Simulation summary

crystal, symmetry, system, theory, result
AgCu2NiCl6, R-3, -, r2SCAN+U, energy above hull 64 meV/atom; states at Fermi level 0.59 per eV per atom; unenhanced Sommerfeld coefficient 14.0 mJ/(mol K²); density 3.98 g/cm³
Y2Au3Zn4Al, P-4m2, -, r²SCAN, energy above hull 42 meV/atom; cohesive energy 3.36 eV/atom; states at Fermi level 0.45 per eV per atom; unenhanced Sommerfeld coefficient 10.6 mJ/(mol K²); density 9.31 g/cm³; formation energy with spin-orbit coupling -0.587 eV/atom
Cr3Mn2Ga2, R-3m, -, r²SCAN, energy above hull 44 meV/atom; cohesive energy 3.32 eV/atom; states at Fermi level 0.44 per eV per atom; unenhanced Sommerfeld coefficient 7.28 mJ/(mol K²); density 6.79 g/cm³
Fe2PtGa, F-43m, -, r²SCAN, energy above hull 48 meV/atom; cohesive energy 4.78 eV/atom; states at Fermi level 0.46 per eV per atom; unenhanced Sommerfeld coefficient 4.32 mJ/(mol K²); density 11.79 g/cm³; formation energy with spin-orbit coupling -0.306 eV/atom
CsAs4F13, I-4, -, r²SCAN, isochoric heat capacity (50 K) 148 J/(mol K); isochoric heat capacity (100 K) 238 J/(mol K); isochoric heat capacity (200 K) 331 J/(mol K); isochoric heat capacity (298 K) 378 J/(mol K); isochoric heat capacity (600 K) 427 J/(mol K); isochoric heat capacity (1000 K) 441 J/(mol K)
TiNbCu2Ge4, P4mm, -, r²SCAN, energy above hull 0.0 meV/atom; cohesive energy 4.62 eV/atom; states at Fermi level 0.20 per eV per atom; unenhanced Sommerfeld coefficient 3.68 mJ/(mol K²); density 7.73 g/cm³
Cu3Cr4O12, Im-3, -, r2SCAN+U, energy above hull 46 meV/atom; states at Fermi level 0.22 per eV per atom; unenhanced Sommerfeld coefficient 9.9 mJ/(mol K²); density 5.37 g/cm³
Y3Rh2, P-3m1, -, r²SCAN, energy above hull 39 meV/atom; cohesive energy 5.37 eV/atom; states at Fermi level 0.55 per eV per atom; unenhanced Sommerfeld coefficient 6.50 mJ/(mol K²); density 6.64 g/cm³
Ba2Pt, R-3m, -, r2SCAN+rVV10, vibrational entropy (50 K) 41.7 J/(mol K); vibrational entropy (100 K) 84.3 J/(mol K); vibrational entropy (200 K) 133.8 J/(mol K); vibrational entropy (298 K) 163.2 J/(mol K); vibrational entropy (600 K) 215.1 J/(mol K); vibrational entropy (1000 K) 253.2 J/(mol K)
FeNi3Rh, P1, -, r²SCAN, energy above hull 50 meV/atom; cohesive energy 4.87 eV/atom; states at Fermi level 0.82 per eV per atom; unenhanced Sommerfeld coefficient 9.65 mJ/(mol K²); density 9.57 g/cm³
Ti3Ta3Sn2, R32, -, r²SCAN, energy above hull 64 meV/atom; cohesive energy 5.75 eV/atom; states at Fermi level 1.24 per eV per atom; unenhanced Sommerfeld coefficient 23.44 mJ/(mol K²); density 10.53 g/cm³; formation energy with spin-orbit coupling -0.195 eV/atom
Ti3AuCN, P-3m1, -, r²SCAN, energy above hull 46 meV/atom; cohesive energy 6.14 eV/atom; states at Fermi level 0.28 per eV per atom; unenhanced Sommerfeld coefficient 4.02 mJ/(mol K²); density 8.21 g/cm³; formation energy with spin-orbit coupling -1.166 eV/atom
Zr4CoCuAs2, Pm, -, r²SCAN, energy above hull 29 meV/atom; cohesive energy 5.46 eV/atom; states at Fermi level 0.59 per eV per atom; unenhanced Sommerfeld coefficient 11.20 mJ/(mol K²); density 7.40 g/cm³
ordered Mg0.5Hg0.5Te, P-4m2, -, GGA-PBEsol, mean Grüneisen parameter at 300 K 0.319; heat capacity at constant pressure at 300 K 48.02 J/(mol K); entropy at 298.15 K 92.46 J/(mol K)
ordered ZnSe0.5S0.5, P-4m2, -, r²SCAN, isochoric heat capacity (50 K) 14.0 J/(mol K); isochoric heat capacity (100 K) 29.2 J/(mol K); isochoric heat capacity (200 K) 42.4 J/(mol K); isochoric heat capacity (298 K) 46.2 J/(mol K); isochoric heat capacity (600 K) 49.0 J/(mol K); isochoric heat capacity (1000 K) 49.6 J/(mol K)
CuZnW2O8, P1, -, "r2SCAN+U, quasi-harmonic to first order, at constant pressure, with the electrons' part, if any", heat capacity at constant pressure at 300 K by r2SCAN+U 224 J/(mol K)
Ca2Ti2As2OCl2, I4/mmm, +0.75% biaxial strain parallel to (001), PBEsol+DMFT, electronic heat capacity coefficient γ 16.029 mJ/(mol K²)
CaLaCu3, Cmcm, -, r²SCAN, energy above hull 12 meV/atom; cohesive energy 3.69 eV/atom; states at Fermi level 0.59 per eV per atom; unenhanced Sommerfeld coefficient 6.95 mJ/(mol K²); density 5.61 g/cm³
Na2NiZnO4, P2/m, -, PBEsol+DMFT, electronic heat capacity coefficient γ 12.448 mJ/(mol K²)
WFeIr2, Pmmm, -, r²SCAN, energy above hull 55 meV/atom; cohesive energy 6.95 eV/atom; states at Fermi level 0.58 per eV per atom; unenhanced Sommerfeld coefficient 5.48 mJ/(mol K²); density 18.37 g/cm³; formation energy with spin-orbit coupling -0.225 eV/atom
Cs2PdI6, Fm-3m, -, r2SCAN+rVV10, energy above hull 0.0 meV/atom; cohesive energy 2.58 eV/atom; states at Fermi level 0.10 per eV per atom; unenhanced Sommerfeld coefficient 2.07 mJ/(mol K²); density 5.23 g/cm³; formation energy with spin-orbit coupling -0.943 eV/atom
Tl3Pb4, I4/mmm, -, r²SCAN, energy above hull 6 meV/atom; cohesive energy 2.52 eV/atom; states at Fermi level 0.44 per eV per atom; unenhanced Sommerfeld coefficient 7.28 mJ/(mol K²); density 11.06 g/cm³; formation energy with spin-orbit coupling -0.022 eV/atom
KCuMnTe3, P21/m, -, r2SCAN+rVV10, energy above hull 35 meV/atom; cohesive energy 3.23 eV/atom; states at Fermi level 0.47 per eV per atom; unenhanced Sommerfeld coefficient 6.60 mJ/(mol K²); density 5.33 g/cm³; formation energy with spin-orbit coupling -0.554 eV/atom
ordered Mo0.75W0.25, Pm-3n, in the Ta3W lattice, PBEsol+DMFT, electronic heat capacity coefficient γ 1.013 mJ/(mol K²)